Simulation summary

Q: What does r2SCAN give for Al$_2$HgSe$_2$Te$_2$ (space group C2)?
A: The V/N is 29.6 Å³ per atom.

Q: What does r2SCAN give for GaHfPt$_4$Zn$_2$ (space group P4/mmm)?
A: The Bader partial charge averaged over Hf sites is 1.91 e, the Bader partial charge averaged over Pt sites is -0.97 e, the Bader partial charge averaged over Zn sites is 0.56 e and the Bader partial charge averaged over Ga sites is 0.84 e.

Task: estimate the isotropic Eliashberg theory in r2SCAN result for Zr2Ti3Si4 (space group P21/c).
Answer: r2SCAN-based isotropic Migdal–Eliashberg critical temperature corrected for spin-orbit interaction where applicable 0.0 K

Q: What does r2SCAN give for AlNi$_4$Y (space group Cmmm)?
A: The Y 4d PDOS per atom integrated over occupied states is 2.2, the yttrium 4d band centre (filled states only, Fermi level at zero) is -2.72 eV, the Ni 3d PDOS per atom integrated over occupied states is 8.9, the nickel 3d band centre (filled states only, Fermi level at zero) is -1.89 eV, the Al 3p PDOS per atom integrated over occupied states is 2.5 and the aluminum 3p band centre (filled states only, Fermi level at zero) is -3.55 eV.

Q: What does HSE06 with spin–orbit coupling give for holes in Ca$_5$Ga$_6$O$_{14}$ (space group Cmc2$_1$)?
A: The Seebeck coefficient α for a doping density of 1e+18/cm³ at 600 K is 775 μV/K, the Seebeck coefficient α for a doping density of 1e+19/cm³ at 600 K is 576 μV/K, the Seebeck coefficient α for a doping density of 1e+20/cm³ at 600 K is 378 μV/K and the Seebeck coefficient α for a doping density of 1e+21/cm³ at 600 K is 180 μV/K.

Q: What does r2SCAN+rVV10 give for Bi$_2$GeS$_4$ (space group Pnma)?
A: The 11 component of the elastic stiffness tensor in Voigt notation is 35.9 GPa, the 12 component of the elastic stiffness tensor in Voigt notation is 23.2 GPa, the 13 component of the elastic stiffness tensor in Voigt notation is 3.3 GPa, the 22 component of the elastic stiffness tensor in Voigt notation is 86.5 GPa, the 23 component of the elastic stiffness tensor in Voigt notation is 27.4 GPa and the 33 component of the elastic stiffness tensor in Voigt notation is 44.3 GPa.

Q: What does r2SCAN give for Ag2MgF5 (space group Pbcn)?
A: The calculated band gap E$_g$ is 0.00 eV.

Q: What does r2SCAN give for Mn$_2$RhRu (space group P4/mmm)?
A: The EFG asymmetry parameter η at the Rh site is 0.00.

Q: What does r2SCAN give for RaRh4O8 (space group R-3m)?
A: The DOS at E$_F$ is 0.49 per eV per atom.

Task: estimate the r2SCAN+U result for CaO$_8$Pu$_2$Sc (space group P2).
Answer: E$_{hull}$ 106 meV/atom and density ρ 7.07 g/cc

Task: estimate the r2SCAN with spin–orbit coupling result for AlBaHSi (space group P3m1) (remark: The undoped crystal's own electrons and holes change the coefficient by 10 μV/K or more up to 10¹⁹ per cm³ at 900 K, and the second set's often at heavier doping and lower temperature too. Those values hang on the gap, and on giving electrons and holes the same relaxation time. r2SCAN usually makes a gap too narrow. HSE06 gives these bands a gap of 1.18 eV).
Answer: S$_{undoped}$(600 K) with DOS scattering -252 μV/K and S$_{undoped}$(900 K) with DOS scattering -306 μV/K

Q: What does HSE06 with spin–orbit coupling give for holes in Ba$_2$O$_6$TeZn (space group Fm$\bar{3}$m)?
A: The Seebeck coefficient α for a doping density of 1e+18/cm³ at room temperature is 739 μV/K, the Seebeck coefficient α for a doping density of 1e+19/cm³ at room temperature is 540 μV/K, the Seebeck coefficient α for a doping density of 1e+20/cm³ at room temperature is 344 μV/K and the Seebeck coefficient α for a doping density of 1e+21/cm³ at room temperature is 159 μV/K.

Q: What does r2SCAN give for Mg2Ni (space group I4/mcm)?
A: The ε′(633 nm) is -3.9 and the imaginary part of the relative permittivity at 633 nm is 16.

Q: What does r2SCAN give for Fe$_2$Pd$_5$Pt$_4$ (space group P2/m)?
A: The Bader partial charge averaged over Fe sites is 0.83 e, the Bader partial charge averaged over Pd sites is 0.01 e and the Bader partial charge averaged over Pt sites is -0.43 e.

Q: What does r2SCAN give for PtY$_8$ (space group P$\bar{6}$2m)?
A: The DOS at E$_F$ with SOC is 1.16 per eV per atom and the cohesive energy with SOC is 4.49 eV atom⁻¹.

Q: What does r2SCAN+U+rVV10 give for Br$_6$NiV (space group P$\bar{3}$1m)?
A: The E$_{hull}$ is 72 meV/atom and the density ρ is 4.50 g/cc.